Ti2GeSi3 (space group Pmmn) / DFT (r2SCAN) / bulk resistivity times mean free path, ρ_0λ: 27.7 10⁻¹⁶ Ω m² / resistivity–mean free path product along the most favorable axis: 20.5 10⁻¹⁶ Ω m² / highest ρλ among the transport axes: 53.1 10⁻¹⁶ Ω m² / signed spin polarisation of the current (majority +, minority −): 0.00 %
Sc3Sb2Se (space group Immm) / r2SCAN+rVV10 / bulk resistivity times mean free path, ρ_0λ: 22.1 10⁻¹⁶ Ω m² / resistivity–mean free path product along the most favorable axis: 20.7 10⁻¹⁶ Ω m² / highest ρλ among the transport axes: 23.4 10⁻¹⁶ Ω m² / signed spin polarisation of the current (majority +, minority −): 0.00 %
SrCoSi (space group P4/nmm) / DFT (r2SCAN) / bulk resistivity times mean free path, ρ_0λ: 20.9 10⁻¹⁶ Ω m² / resistivity–mean free path product along the most favorable axis: 18.9 10⁻¹⁶ Ω m² / highest ρλ among the transport axes: 22.0 10⁻¹⁶ Ω m² / signed spin polarisation of the current (majority +, minority −): 0.00 %